Computed values

(0 1 0) ordered AgTe0.5SSe0.5 surface (No. 36), thickness t = 12.6 Å; MS1; surface electron affinity 4.07 eV
(1 1 -2) MgCu2SiSeS3 surface (No. 8), Se termination above Si, from the bulk band edges; HSE; surface electron affinity 3.39 eV
Sr4As2O (I4/mmm), (103) surface, ending in half a plane of Sr over As, from the bulk band edges; HSE; surface electron affinity 0.36 eV
(10-10) PdAs2O6 surface (No. 162), 2 O termination above As, from the bulk band edges; r²SCAN; surface electron affinity 7.41 eV
(0 1 1) TiPbO3 surface (No. 11), Pb termination above O, from the bulk band edges; HSE; surface electron affinity 2.12 eV
ordered GeSe0.5Te0.5, freestanding sheet, at an in-plane biaxial strain of +0.75%; TASK (remark: doubtful); electron affinity 3.12 eV
(1 1 2) BiSrSe2F surface (No. 129), SrSe termination above Bi, from the bulk band edges; HSE; surface electron affinity 3.86 eV
(0 1 0) Rb4B9S9 surface (No. 2), Rb3S termination above S, from the bulk band edges; HSE; surface electron affinity 1.13 eV
(11-20) VCrRbCl6 surface (No. 149), thickness t = 6.2 Å; r²SCAN; surface electron affinity 5.10 eV
(0 0 1) ScSr2SbO6 surface (No. 14), Sr2O2 termination above 2 O, from the bulk band edges; HSE; surface electron affinity -0.55 eV
Mn3(BO3)2 (Pnnm), (010) surface, ending in O over B, 2 O and 3 Mn, from the bulk band edges; HSE; surface electron affinity 2.87 eV
(01-11) CrGaCu2O4 surface (No. 164), a half-occupied layer of Cr termination above O, from the bulk band edges; r2SCAN+U; surface electron affinity 2.62 eV
AgFeV2O7 (P-1), (001) surface, ending in O over Ag, from the bulk band edges; HSE; surface electron affinity 5.02 eV
InCuGa2O4 (P-6m2), (11-20) surface, 4.5 Å film; HSE; surface electron affinity 4.04 eV
(0 1 0) Lu2S2Te surface (No. 71), thickness t = 13.1 Å; LDA; surface electron affinity 3.91 eV
Na3GeTe3 (P21/c), (011) surface, ending in Na over Na, from the bulk band edges; HSE; surface electron affinity 2.42 eV